Calculated properties

compound & space group & method & hole mass (at 8° from a) [m_e] & hole mass (at 7° from c) [m_e] & hole mass (at 7° from the normal to the ac plane) [m_e] \\
\hline
C$_{16}$H$_{14}$Cl$_{2}$Mo$_{2}$N$_{6}$O$_{5}$ & P-1 & r2SCAN+rVV10 & 2.5 & 8.8 & 31 \\